| Compound | Symmetry | Method | Remark | Result |
|---|---|---|---|---|
| GaSiTe₃ | P3̄1m, no. 162 | r²SCAN + spin-orbit coupling | The undoped crystal's own electrons and holes change the coefficient by 10 μV/K or more up to 10¹⁸ per cm³ at 300 K, up to 10¹⁹ at 600 K and up to 10²⁰ at 900 K, and the second set's often at heavier doping and lower temperature too. Those values, of which some even have their sign reversed, hang on the gap, and on giving electrons and holes the same relaxation time. r2SCAN usually makes a gap too narrow. HSE06 gives these bands a gap of 0.42 eV | S (undoped, τ ∝ 1/DOS, 300 K) 201 μV K⁻¹; S (undoped, τ ∝ 1/DOS, 600 K) 31 μV K⁻¹; S (undoped, τ ∝ 1/DOS, 900 K) -58 μV K⁻¹ |
| HgCd3Te4 | P-4m2 | HSE06 + spin-orbit coupling | - | S (undoped, τ ∝ 1/DOS, 600 K) -694 μV K⁻¹; S (undoped, τ ∝ 1/DOS, 900 K) -459 μV K⁻¹ |
| Bi₃AsSe₃ | P2₁/m, no. 11 | r²SCAN + spin-orbit coupling | The undoped crystal's own electrons and holes change the coefficient by 10 μV/K or more up to 10¹⁹ per cm³ at 300 K, up to 10²⁰ at 600 K and up to 10²⁰ at 900 K, and the second set's often at heavier doping and lower temperature too. Those values, of which some even have their sign reversed, hang on the gap, and on giving electrons and holes the same relaxation time. r2SCAN usually makes a gap too narrow. HSE06 gives these bands a gap of 0.04 eV | S (undoped, τ ∝ 1/DOS, 300 K) 36 μV K⁻¹; S (undoped, τ ∝ 1/DOS, 600 K) -4 μV K⁻¹; S (undoped, τ ∝ 1/DOS, 900 K) -28 μV K⁻¹ |
| BaAg₂SnSe₂S₂ | C2, no. 5 | r²SCAN + spin-orbit coupling | The undoped crystal's own electrons and holes change the coefficient by 10 μV/K or more up to 10¹⁸ per cm³ at 900 K, and the second set's often at heavier doping and lower temperature too. Those values hang on the gap, and on giving electrons and holes the same relaxation time. r2SCAN usually makes a gap too narrow. HSE06 gives these bands a gap of 1.14 eV | S (undoped, τ ∝ 1/DOS, 300 K) -505 μV K⁻¹; S (undoped, τ ∝ 1/DOS, 600 K) -262 μV K⁻¹; S (undoped, τ ∝ 1/DOS, 900 K) -153 μV K⁻¹ |
| Ga2SbAs | I-42d | HSE06 + spin-orbit coupling | - | S (undoped, τ ∝ 1/DOS, 600 K) -808 μV K⁻¹; S (undoped, τ ∝ 1/DOS, 900 K) -538 μV K⁻¹ |
| Ba₄BiSbO | I4mm, no. 107 | HSE06 + spin-orbit coupling | - | S (undoped, τ ∝ 1/DOS, 600 K) -147 μV K⁻¹; S (undoped, τ ∝ 1/DOS, 900 K) -114 μV K⁻¹ |
| SrAu₂SnSe₄ | I222, no. 23 | r²SCAN + spin-orbit coupling | The undoped crystal's own electrons and holes change the coefficient by 10 μV/K or more up to 10¹⁸ per cm³ at 900 K, and the second set's often at heavier doping and lower temperature too. Those values hang on the gap, and on giving electrons and holes the same relaxation time. r2SCAN usually makes a gap too narrow. HSE06 gives these bands a gap of 1.28 eV | S (undoped, τ ∝ 1/DOS, 600 K) -65 μV K⁻¹; S (undoped, τ ∝ 1/DOS, 900 K) 185 μV K⁻¹ |
| chalcopyrite MgSnAs₂ | I4̄2d, no. 122 | HSE06 + spin-orbit coupling | - | S (undoped, τ ∝ 1/DOS, 900 K) -698 μV K⁻¹ |
| CuIrSiS₄ | Imma, no. 74 | r²SCAN + spin-orbit coupling | The undoped crystal's own electrons and holes change the coefficient by 10 μV/K or more up to 10¹⁸ per cm³ at 900 K, and the second set's often at heavier doping and lower temperature too. Those values hang on the gap, and on giving electrons and holes the same relaxation time. r2SCAN usually makes a gap too narrow. HSE06 gives these bands a gap of 2.05 eV | S (undoped, τ ∝ 1/DOS, 900 K) -755 μV K⁻¹ |
| Sr₅Sn₂P₆ | Pbam, no. 55 | r²SCAN + spin-orbit coupling | The undoped crystal's own electrons and holes change the coefficient by 10 μV/K or more up to 10¹⁸ per cm³ at 600 K and up to 10¹⁹ at 900 K, and the second set's often at heavier doping and lower temperature too. Those values hang on the gap, and on giving electrons and holes the same relaxation time. r2SCAN usually makes a gap too narrow. HSE06 gives these bands a gap of 1.02 eV | S (undoped, τ ∝ 1/DOS, 600 K) -534 μV K⁻¹; S (undoped, τ ∝ 1/DOS, 900 K) -358 μV K⁻¹ |
| Ba₃AlSb₃ | Cmce, no. 64 | HSE06 + spin-orbit coupling | - | S (undoped, τ ∝ 1/DOS, 600 K) -310 μV K⁻¹; S (undoped, τ ∝ 1/DOS, 900 K) -254 μV K⁻¹ |
| WMo3Te2Se6 | P3m1 | r²SCAN + spin-orbit coupling | The undoped crystal's own electrons and holes change the coefficient by 10 μV/K or more up to 10¹⁸ per cm³ at 600 K and up to 10²⁰ at 900 K, and the second set's often at heavier doping and lower temperature too. Those values, of which some even have their sign reversed, hang on the gap, and on giving electrons and holes the same relaxation time. r2SCAN usually makes a gap too narrow. HSE06 gives these bands a gap of 0.83 eV | S (undoped, τ ∝ 1/DOS, 300 K) -399 μV K⁻¹; S (undoped, τ ∝ 1/DOS, 600 K) -222 μV K⁻¹; S (undoped, τ ∝ 1/DOS, 900 K) -144 μV K⁻¹ |
| AuSb₂S₂ | P2₁/m, no. 11 | r²SCAN + spin-orbit coupling | The undoped crystal's own electrons and holes change the coefficient by 10 μV/K or more up to 10²¹ per cm³ at 300 K, up to 10²¹ at 600 K and up to 10²¹ at 900 K, and the second set's often at heavier doping and lower temperature too. Those values hang on the overlap, and on giving electrons and holes the same relaxation time. r2SCAN can close a real gap. HSE06 gives these bands no gap | S (undoped, τ ∝ 1/DOS, 300 K) 16 μV K⁻¹; S (undoped, τ ∝ 1/DOS, 600 K) 17 μV K⁻¹; S (undoped, τ ∝ 1/DOS, 900 K) 17 μV K⁻¹ |
| thallium bismuth ditelluride | R3̄m, no. 166 | r²SCAN + spin-orbit coupling | The undoped crystal's own electrons and holes change the coefficient by 10 μV/K or more up to 10¹⁹ per cm³ at 300 K, up to 10¹⁹ at 600 K and up to 10²⁰ at 900 K, and the second set's often at heavier doping and lower temperature too. Those values, of which some even have their sign reversed, hang on the gap, and on giving electrons and holes the same relaxation time. r2SCAN usually makes a gap too narrow. HSE06 gives these bands a gap of 0.05 eV | S (undoped, τ ∝ 1/DOS, 300 K) 4 μV K⁻¹; S (undoped, τ ∝ 1/DOS, 600 K) -14 μV K⁻¹; S (undoped, τ ∝ 1/DOS, 900 K) -22 μV K⁻¹ |
| 3R-zirconium(II) chloride | - | HSE06 + spin-orbit coupling | - | S (undoped, τ ∝ 1/DOS, 900 K) 422 μV K⁻¹ |
| Zr₂SeS₃ | C2/m, no. 12 | r²SCAN + spin-orbit coupling | The undoped crystal's own electrons and holes change the coefficient by 10 μV/K or more up to 10¹⁹ per cm³ at 900 K, and the second set's often at heavier doping and lower temperature too. Those values hang on the gap, and on giving electrons and holes the same relaxation time. r2SCAN usually makes a gap too narrow. HSE06 gives these bands a gap of 1.26 eV | S (undoped, τ ∝ 1/DOS, 900 K) -123 μV K⁻¹ |
| molybdic anhydride | Cmcm, no. 63 | HSE06 + spin-orbit coupling | - | S (undoped, τ ∝ 1/DOS, 600 K) -928 μV K⁻¹; S (undoped, τ ∝ 1/DOS, 900 K) -627 μV K⁻¹ |
| tetragonal thallium monoselenide | - | HSE06 + spin-orbit coupling | - | S (undoped, τ ∝ 1/DOS, 300 K) -86 μV K⁻¹; S (undoped, τ ∝ 1/DOS, 600 K) -37 μV K⁻¹; S (undoped, τ ∝ 1/DOS, 900 K) -13 μV K⁻¹ |
| MgAs2 | I4122 | r²SCAN + spin-orbit coupling | - | S (undoped, τ ∝ 1/DOS, 600 K) -862 μV K⁻¹; S (undoped, τ ∝ 1/DOS, 900 K) -587 μV K⁻¹ |
| BaSrGe | Pnma, no. 62 | HSE06 + spin-orbit coupling | - | S (undoped, τ ∝ 1/DOS, 300 K) -395 μV K⁻¹; S (undoped, τ ∝ 1/DOS, 600 K) -225 μV K⁻¹; S (undoped, τ ∝ 1/DOS, 900 K) -172 μV K⁻¹ |
| MgCdTe₂ | P3m1, no. 156 | HSE06 + spin-orbit coupling | - | S (undoped, τ ∝ 1/DOS, 900 K) -618 μV K⁻¹ |
| C9H9Br2CuN2 | C2/m | r²SCAN + spin-orbit coupling | The undoped crystal's own electrons and holes change the coefficient by 10 μV/K or more up to 10¹⁹ per cm³ at 300 K, up to 10²¹ at 600 K and up to 10²¹ at 900 K, and the second set's often at heavier doping and lower temperature too. Those values, of which some even have their sign reversed, hang on the gap, and on giving electrons and holes the same relaxation time. r2SCAN usually makes a gap too narrow. HSE06 gives these bands a gap of 1.19 eV; The holes are so heavy that they may hop rather than move in bands, which the calculation assumes | S (undoped, τ ∝ 1/DOS, 300 K) -486 μV K⁻¹; S (undoped, τ ∝ 1/DOS, 600 K) -286 μV K⁻¹; S (undoped, τ ∝ 1/DOS, 900 K) -234 μV K⁻¹ |
| half-Heusler ThRhSb | - | r²SCAN + spin-orbit coupling | The undoped crystal's own electrons and holes change the coefficient by 10 μV/K or more up to 10¹⁹ per cm³ at 900 K, and the second set's often at heavier doping and lower temperature too. Those values hang on the gap, and on giving electrons and holes the same relaxation time. HSE06 gives these bands a gap of 1.15 eV | S (undoped, τ ∝ 1/DOS, 600 K) -184 μV K⁻¹; S (undoped, τ ∝ 1/DOS, 900 K) -208 μV K⁻¹ |
| Ag₆Te₂Se | C2/m, no. 12 | r²SCAN + spin-orbit coupling | The undoped crystal's own electrons and holes change the coefficient by 10 μV/K or more up to 10¹⁹ per cm³ at 300 K, up to 10²⁰ at 600 K and up to 10²⁰ at 900 K, and the second set's often at heavier doping and lower temperature too. Those values, of which some even have their sign reversed, hang on the gap, and on giving electrons and holes the same relaxation time. r2SCAN usually makes a gap too narrow. HSE06 gives these bands a gap of 0.07 eV | S (undoped, τ ∝ 1/DOS, 300 K) -83 μV K⁻¹; S (undoped, τ ∝ 1/DOS, 600 K) -93 μV K⁻¹; S (undoped, τ ∝ 1/DOS, 900 K) -88 μV K⁻¹ |